Calculated properties

CsAc(SO4)2 (space group #11)
functional: r²SCAN shifted to the HSE06 gap
refractive index at 589 nm (at 8° from a): 1.63
refractive index at 589 nm (along b): 1.64
refractive index at 589 nm (nearly perpendicular to the ab plane): 1.64

Ge3S2Te4 (space group #156)
functional: vdW-DF3-opt2
theoretical band gap: 0.0 eV

Li3CeSb2 (space group #164)
functional: r²SCAN shifted to the HSE06 gap
refractive index at 589 nm (across c): 4.04
refractive index at 589 nm (along c): 3.58

Ba3LaNp2O9 (space group #8)
functional: r²SCAN shifted to the HSE06 gap
onset of direct absorption at 1 per μm: 2.79 eV
theoretical onset above band gap: 0.03 eV
onset of direct absorption at 10 per μm: 2.90 eV
direct absorption at 589 nm: 0.00 per μm
efficiency of an ideal solar cell 0.5 μm thick by direct absorption: 5.5 %

yavapaiite-type SrGe(PO4)2 (space group #12), p-type carriers
functional: HSE06 + spin-orbit coupling
Seebeck coefficient at 900 K (doping 1e+18 per cm³): 778 μV/K
Seebeck coefficient at 900 K (doping 1e+19 per cm³): 580 μV/K
Seebeck coefficient at 900 K (doping 1e+20 per cm³): 382 μV/K
Seebeck coefficient at 900 K (doping 1e+21 per cm³): 186 μV/K

PdCu4Sb (space group F-43m), at 8 GPa
functional: DFT (LDA)
density of states within about 0.2 eV of the Fermi level: 0.364 states/eV per atom

LiScSn2O6 (space group #146), ε_[0001] = -1.2%, uniaxial
functional: DFT (PBEsol)
lowest optical phonon at the zone centre (negative if imaginary): 171.0 cm⁻¹

AlIn3Cu2 (space group #42)
functional: DFT (PBEsol)
density of states within about 0.4 eV of the Fermi level: 0.358 states/eV per atom
energy of mixing from Al2Cu and In2Cu in the I4/mcm structure: 47.74 meV/atom

Li2Tl2NpTe4 (space group #12)
functional: hybrid DFT (HSE06)
theoretical least direct gap: 1.48 eV

monoclinic ZrO2 (space group P21/c), Nb on Zr's site next to Sr on Zr's site
functional: DFT (r2SCAN)
remark: the host may rearrange around Nb_Zr–Sr_Zr(+2); a lower state of Nb_Zr–Sr_Zr(+2) may be missing; the host may rearrange around Nb_Zr–Sr_Zr(+1)
transition level above valence band (+2/+1): -0.05 eV

La3ZnO (space group #74)
functional: DFT (r2SCAN)
phonon-limited resistivity at 300 K along the best direction in r2SCAN, with any correction for spin-orbit coupling: 87.25 μΩ cm

ScAuAl (space group #189)
functional: DFT (r2SCAN)
field gradient Vzz (Sc): -1.87 ×10²¹ V/m²
field gradient's asymmetry (Sc): 0.82
quadrupole coupling size (Sc): 9.94 MHz
highest NQR line (Sc): 1.97 MHz
field gradient Vzz (Al): -0.86 ×10²¹ V/m²
field gradient's asymmetry (Al): 0.47

monoclinic HfO2 (space group #14), copper–tin defect pair (Cu_i–Sn_Hf)
functional: hybrid DFT (HSE06)
metastable transition level above valence band (+1/0): 4.26 eV
metastable transition level below conduction band (+1/0): 1.43 eV
metastable transition level above valence band (0/-1): 4.00 eV
metastable transition level below conduction band (0/-1): 1.69 eV
metastable transition level above valence band (-1/-2): 5.41 eV
metastable transition level below conduction band (-1/-2): 0.28 eV

CsVPS5 (space group #2)
functional: r²SCAN+rVV10
elastic constant (C24): 2.7 GPa
elastic constant (C25): 3.4 GPa
elastic constant (C26): 2.4 GPa
elastic constant (C34): 0.5 GPa
elastic constant (C35): 5.5 GPa
elastic constant (C36): -2.1 GPa

(1 -1 0)-oriented SnP2O7 surface (space group #2), top layer O, then O and PO
functional: DFT (r2SCAN)
surface energy: 0.8 J/m2

Hf2Te5 (space group #11)
functional: DFT (r2SCAN)
volume: 32 Å³/atom